Simulation summary

Na3AuS2 (R-3c, no. 167) was studied in r2SCAN, where its wavenumber of the most intense infrared band equals 204 cm^-1, its intensity of the strongest IR band equals 385 km/mol, its total infrared absorption intensity equals 1072 km/mol and its highest longitudinal-optic (LO) polar mode frequency equals 380 cm^-1.